Compound, Space group, System, Method, Result, observed
Mn2WBr7, C2/m, -, r²SCAN+U+rVV10, volumetric mass density 4.95 g/cm3; energy relative to competing phases 54 meV per atom, -
LiCu2O3, Pmmn, -, r2SCAN meta-GGA, volumetric mass density 5.22 g/cm3; energy relative to competing phases 28 meV per atom; atomization energy per atom 4.06 eV per atom; Fermi-level density of states 0.29 per eV per atom, -
HfSeS2, P21/m, -, r²SCAN+D4, volumetric mass density 6.21 g/cm3; energy relative to competing phases 24 meV per atom, -
TlY2GaS4, R-3m, -, r2SCAN meta-GGA, volumetric mass density 4.80 g/cm3; energy relative to competing phases 88 meV per atom; atomization energy per atom 4.75 eV per atom, -
graphite (C), P63/mmc, -, r²SCAN+rVV10, volumetric mass density 2.29 g/cm3; energy relative to competing phases 0 meV per atom; atomization energy per atom 7.71 eV per atom; Fermi-level density of states 0.00 per eV per atom, "density = 2.25 g/cm³ (graphite, fibre), cohesive energy = 7.39 eV per atom (graphite)"
Li2MnPt2, I4/mmm, -, r2SCAN meta-GGA, volumetric mass density 10.99 g/cm3; energy relative to competing phases 59 meV per atom; atomization energy per atom 4.13 eV per atom; Fermi-level density of states 0.29 per eV per atom, -
Zr3Ti3RuBi2, P-62m, -, r2SCAN meta-GGA, volumetric mass density 8.33 g/cm3; energy relative to competing phases 76 meV per atom; atomization energy per atom 5.06 eV per atom; Fermi-level density of states 0.66 per eV per atom, -
TbZrNi2Sb2, P-4m2, -, r2SCAN meta-GGA, volumetric mass density 8.44 g/cm3; energy relative to competing phases 31 meV per atom; Fermi-level density of states 0.39 per eV per atom, -
AcCdInO4, Pnma, -, r2SCAN meta-GGA, volumetric mass density 8.54 g/cm3; energy relative to competing phases 127 meV per atom; atomization energy per atom 4.85 eV per atom, -
zinc hexafluorotitanate, R-3, -, r2SCAN meta-GGA, volumetric mass density 3.65 g/cm3; energy relative to competing phases -49 meV per atom; atomization energy per atom 4.71 eV per atom, -
Mg2NbRhH4, P4/mmm, -, DFT (PBEsol), volumetric mass density 5.25 g/cm3; Fermi-level density of states 0.32 per eV per atom, -
LiBeN, Pnma, -, r²SCAN+rVV10, volumetric mass density 1.92 g/cm3; atomization energy per atom 4.39 eV per atom, -
KAgS, P63/mmc, -, r2SCAN meta-GGA, volumetric mass density 4.00 g/cm3; energy relative to competing phases 14 meV per atom; atomization energy per atom 3.02 eV per atom, -
BaPb2Sb2, R3m, -, r²SCAN+rVV10, volumetric mass density 7.13 g/cm3; energy relative to competing phases 45 meV per atom; atomization energy per atom 3.36 eV per atom, -
ZrPtGe, F-43m, -1% uniaxial strain along [110], DFT (PBEsol), volumetric mass density 10.37 g/cm3; average nearest-neighbour interatomic distance 2.646 Å; distance from germanium to the closest atom in its first coordination shell 2.644 Å; longest Ge–X distance (X = first-shell neighbor) 2.661 Å; average Poisson strain 0.321 %, -
LiYRh4, F-43m, -, r2SCAN meta-GGA, volumetric mass density 8.52 g/cm3; energy relative to competing phases 20 meV per atom; atomization energy per atom 5.01 eV per atom; Fermi-level density of states 1.00 per eV per atom, -